Simulation summary

| crystal | symmetry | functional | ΔHf [eV atom⁻¹] |
|---|---|---|---|
| InRb₃Cs₂I₆ | C2/m | r2SCAN+rVV10 | -1.51 |